OFR2 predicts that Mn2Si [I4/mmm, #139] has a cell volume of 62.58 Å³, a number of atoms in the cell of 6 and a volume per atom of 10.43 Å³. rigid-ion Morse (force field) gives SnGeSi2O8 [Pmmm, #47] a cell volume (12 atoms) of 113.9 Å³. HSE predicts that rock-salt CdO has a cell volume (Z = 4) of 104.2 Å³ and a volume per atom of 13.03 Å³. r²SCAN gives BaSn2 [P-3m1, #164] a cell volume (Z = 1) of 107.8 Å³. PET-OMAD-S (machine-learned potential) predicts that lanarkite (Pb2SO5) has a cell volume of 497.3 Å³ and a number of atoms in the cell of 32. SevenNet-l3i5 (machine-learned potential) gives Al2SiO5 [Cmcm, #63] a cell volume of 303.5 Å³ and a number of atoms in the cell of 32. PBE+D3(BJ) gives SbAsP2Cl2 [P-6m2] a cell volume (6 atoms) of 146.6 Å³. vdW-DF3-opt2 predicts that LaCoGe3 [I4mm, #107] has a cell volume (10 atoms) of 185.4 Å³.